{"formula": "cesium manganese(II) hexacyanoferrate(II) (Cs₂MnFe(CN)₆)", "sg": "Fm-3m, no. 225", "xc": "HSE06", "calculated E_gap [eV]": 4.85}
{"formula": "CaCd(CO₃)₂", "sg": "R-3, no. 148", "xc": "HSE06", "calculated E_gap [eV]": 5.53}
{"formula": "ferroselite (iron diselenide)", "case": "(010) in-plane biaxial strain of +2%", "xc": "r2SCAN", "calculated E_gap [eV]": 0.72, "experiment": "unstrained FeSe2 (orthorhombic, Pnnm): band gap = 1.0 eV"}
{"formula": "Zn₂GeS₄", "sg": "I-4, no. 82", "xc": "DD-RSH-CAM with spin-orbit coupling", "calculated E_gap [eV]": 3.64}